At the hybrid DFT (HSE06) level, ordered CsCd0.5Zn0.5F3 (Fm-3m) shows a unit-cell volume of 666.2 Å³ and a number of atoms in the cell of 40.
According to PBEsol+D3(BJ), ordered GaTe0.5Se0.5 (R3m) has a unit cell volume (hexagonal axes, 12 atoms) of 313.1 Å³.
According to PET-OMat-S (machine-learned potential), O8PSc2V (I-4m2) has a unit-cell volume of 276.5 Å³, a number of formula units Z of 2 and a volume per atom of 11.52 Å³.
At the hybrid DFT (HSE06) level, AgBrF3Na3 (Pm-3m) shows a conventional cell volume of 140.5 Å³ and a number of formula units Z of 1.
According to rVV10, AlPSe3 (C2/m) has a volume of the unit cell of 524.1 Å³ and a number of formula units Z of 4.
According to DFT (r2SCAN), Ag2HgO2 (P43212) has a unit-cell volume (Z = 4) of 324.4 Å³.
According to WC, CuAlS2 (Pmn21) has a cell volume V of 147.5 Å³ and a number of atoms in the cell of 8.
According to DFT (r2SCAN), Fe3NiZr2 (R-3m) has a cell volume (hexagonal axes) of 261.2 Å³ and a number of formula units Z of 3.
At the r2SCAN+rVV10 level, B5Bi3O12 (Pnma) shows a unit cell volume of 928.0 Å³ and a number of atoms in the cell of 80.
At the DFT (r2SCAN) level, Li5Co3O8 (R-3m) shows a conventional cell volume (hexagonal axes, Z = 3) of 376.8 Å³.
According to DFT (PBE), Gd2MgMnO6 (P21/c) has a cell volume of 227.8 Å³ and a number of formula units Z of 2.
According to hybrid DFT (HSE06), FrInO2 (I-42d) has a cell volume of 351.9 Å³ and a number of formula units Z of 4.
According to DFT (PBEsol), Si7C (P-43m) has a cell volume V (Z = 1) of 137.9 Å³.
According to optB86b-vdW, ordered Sc2Se1.5Te1.5 (C2) has a volume of the unit cell of 516.1 Å³ and a number of atoms in the cell of 20.
At the r2SCAN+rVV10 level, K2TlPaTe4 (I-42m) shows a conventional cell volume (Z = 2) of 600.3 Å³ and a volume per atom of 37.52 Å³.
According to DFT (PBEsol), Pd2PtSn4 (C2/m) has a cell volume V (Z = 2) of 283.8 Å³.
According to DFT (r2SCAN), Cu4NiPt5 (P4/mmm) has a unit cell volume of 134.1 Å³ and a number of atoms in the cell of 10.
According to r2SCAN+rVV10, Ba2Te3Tl2 (I213) has a unit cell volume of 1109 Å³ and a number of formula units Z of 4.
At the DFT (r2SCAN) level, Ta4Mn5Al (P4/mmm) shows a volume of the conventional unit cell (Z = 1) of 144.9 Å³ and a volume per atom of 14.49 Å³.
At the vdW-DF-cx level, CrMgO4 (Cmcm) shows a volume of the unit cell of 294.8 Å³ and a number of formula units Z of 4.
According to DFT (PBEsol), Mo6Nb2Ta (C2/m) has a cell volume V of 287.6 Å³ and a number of formula units Z of 2.
At the PW91 level, PtPdNi2Si4 (Pm) shows a cell volume of 111.1 Å³ and a number of atoms in the cell of 8.
At the r2SCAN+rVV10 level, CuHg2InSe4 (I-4) shows a volume of the conventional unit cell (Z = 2) of 424.3 Å³.
At the optPBE-vdW level, AsP3 (P-3m1) shows a unit cell volume (Z = 2) of 190.2 Å³ and a volume per atom of 23.78 Å³.
According to PET-OMat-S (machine-learned potential), zinc-blende AlAs (F-43m) has a unit cell volume of 188.5 Å³, a number of formula units Z of 4 and a volume per atom of 23.56 Å³.
According to DFT (r2SCAN), CoMg13 (C2/m) has a cell volume V of 592.8 Å³ and a number of atoms in the cell of 28.
According to r2SCAN+U, CrF4 (C2) has a unit-cell volume of 798.4 Å³ and a number of formula units Z of 8.
According to MACE-MPA-0 (machine-learned potential), ordered Sn0.5Si0.5O2 (C2221) has a conventional cell volume (24 atoms) of 430.3 Å³.
According to DFT (r2SCAN), AgCuHgSe4Si (I-4) has a conventional cell volume (Z = 2) of 385.5 Å³ and a volume per atom of 24.09 Å³.
At the DFT (PBE) level, AgB6S3 (R-3) shows a cell volume (hexagonal axes) of 717.0 Å³ and a number of atoms in the cell of 60.
At the r2SCAN+rVV10 level, Pr2NBr2Cl (Ibam) shows a volume of the unit cell of 603.6 Å³ and a number of atoms in the cell of 24.
At the DFT (r2SCAN) level, Ca2LaNbN4 (Cm) shows a unit cell volume of 253.1 Å³ and a number of atoms in the cell of 16.